Computed values

monoclinic Mn₂Pd₂Au (C2/m) by r2SCAN → Mn 3d electron count per atom (filled states) 5.4, barycentre of the filled part of the Mn 3d band referenced to the Fermi energy -3.42 eV, Pd 4d electron count per atom (filled states) 9.4, barycentre of the filled part of the Pd 4d band referenced to the Fermi energy -2.96 eV, Au 5d electron count per atom (filled states) 9.7, barycentre of the filled part of the Au 5d band referenced to the Fermi energy -5.05 eV